DFT (r2SCAN) predicts that B5As2P3 [#160] (remark: without LO-TO splitting) has a highest Γ-point phonon frequency of 804 cm^-1. r²SCAN with HSE06 band edges gives Er5Si3/Si(100), with interfacial N (remark: this method failed its lab check; 4f levels left out) a Schottky barrier Φn of 0.27 eV and a Schottky barrier Φp of 0.85 eV.